First-principles data

| crystal | symmetry | functional | average interband ε₂ between 800 and 2500 nm |
|---|---|---|---|
| Ga1 Te3 Y4 | Cmmm, orthorhombic | r2SCAN+rVV10 | 13 |